DFT results

C13H9N3O6S4 (P-1, #2) was studied in HSE, where its computed band gap equals 0.9 eV. Rb3PuO4 (P2/c, #13) was studied in HSE, where its computed band gap equals 2.8 eV. InBiS2 (R-3m, #166) (biaxially strained by +2.4% in the (0001) plane) was studied in HSEsol, where its computed band gap equals 0.0 eV. Within HSE, MgZnPdO4 (Imma) is found to have a computed band gap of 2.4 eV. Ba2V4Te3O18 (C2/c, #15) (at the r²SCAN equilibrium geometry) was studied in CAM-B3LYP, where its computed band gap equals 7.2 eV. Within HSE, CuHf2Sb3 (P-4m2) is found to have a computed band gap of 0.0 eV. Within CAM-B3LYP+SOC, AgTaF6 (R-3m, #166) is found to have a computed band gap of 8.8 eV. Within r²SCAN, MgCo6SbAs3 (P-6m2) is found to have a computed band gap of 0.0 eV. La2Rh5Zn2In (P4/mbm) was studied in r²SCAN, where its computed band gap equals 0.0 eV. Within GGA-PBEsol, Fe8Co (I4/mmm, #139) is found to have a computed band gap of 0.0 eV. Within HSE, TbYAg2Se4 (Cmm2, #35) (remark: 4f levels left out) is found to have a computed band gap of 1.8 eV. CaLa2Se4 (I-42d, #122) was studied in G0W0 with spin-orbit coupling, where its computed band gap equals 3.0 eV. Within HSE, Na3WH8 (I-42m, #121) is found to have a computed band gap of 2.6 eV. Within GGA-PBEsol, Cr3Co (Pm-3n, #223) (uniaxial strain ∥ [001]: -0.8%) is found to have a computed band gap of 0.0 eV. AlSiAsS (P3m1, #156) was studied in HSE, where its computed band gap equals 1.8 eV. Within r²SCAN, AgAu2O4 (Cmmm, #65) is found to have a computed band gap of 0.2 eV. Sc2PtSi2 (C2/m) was studied in HSE, where its computed band gap equals 0.0 eV. ScMnP (P-62m, #189) was studied in r²SCAN, where its computed band gap equals 0.0 eV. Mg2PbSnS4 (P2/m, #10) was studied in TASK, where its computed band gap equals 1.4 eV. YMg11Pd (C2/m, #12) was studied in r²SCAN, where its computed band gap equals 0.0 eV. Al3N2As (P3m1) (on the lattice of Al3N2P) was studied in revTPSS, where its computed band gap equals 0.0 eV. Within r2SCAN+U, orthorhombic Pr2NiO4 (Cmce, #64) (remark: 4f levels left out) is found to have a computed band gap of 2.5 eV. Within r²SCAN, Sr2Cu4Ga3Ge (P-4m2, #115) is found to have a computed band gap of 0.0 eV. NaCl-type GaTe (applied [001]–[110] shear of +2.25%) was studied in r²SCAN, where its computed band gap equals 0.0 eV. Measurements on unstrained GaTe (C2/m) find a band gap of 1.66 eV (298 K).